{"compound": "Cu7Ni", "space_group": "I4/mmm", "method": "GGA-PBEsol", "remark": "without LO-TO splitting", "top optical phonon [cm-1]": 269}
{"compound": "CuGaOS", "space_group": "P21/c", "system": "N on O's site", "method": "DD-RSH-CAM", "transition level above valence band (0/-1) [eV]": 0.13, "transition level below conduction band (0/-1) [eV]": 1.98}